With rev-vdW-DF2, we obtain for NaCl-type stannous selenide a cell volume V (8 atoms) of 218.8 Å³ and a volume per atom of 27.35 Å³.
Calculations on AuCuAl<sub>2</sub>Te<sub>4</sub> (#121) with HISS yield a cell volume V (Z = 2) of 455.4 Å³.
With WC, we obtain for ferroelectric lithium metaniobate a cell volume V (hexagonal axes) of 318.7 Å³ and a number of formula units Z of 6.
Calculations on Eu<sub>3</sub>PBi (#187) with PET-OMat-S (machine-learned potential) yield a cell volume V of 199.8 Å³, a number of atoms in the cell of 5 and a volume per atom of 39.96 Å³.